Computed values

* SnZnAsP (space group No. 160): r2SCAN barycentre of the filled part of the As 4s band referenced to the valence band edge Ev -11.20 eV, per-atom electron population of the occupied As(4p) states 3.7, barycentre of the filled part of the As 4p band referenced to the valence band edge Ev -3.37 eV, per-atom electron population of the occupied P(3p) states 4.3, barycentre of the filled part of the P 3p band referenced to the valence band edge Ev -2.76 eV
* Ba2CaBi2 (space group Cmc21), interstitial Ca: a hydrogen-like model (on r2SCAN+rVV10's band mass) (remark: a hydrogen-like estimate) EC − ED (DD-RSH-CAM) 0.02 eV, deepest defect level from the nearest band edge (DD-RSH-CAM) 0.09 eV
* SnSiSSe3 (space group Cm): r2SCAN+D3(BJ) atomic volume 23.1 Å^3/atom
* SrSiO3 (space group No. 2): r2SCAN elastic modulus c44 22.5 GPa, elastic modulus c55 27.9 GPa, elastic modulus c66 42.9 GPa, elastic modulus c14 -5.3 GPa, elastic modulus c15 6.6 GPa, elastic modulus c16 -14.4 GPa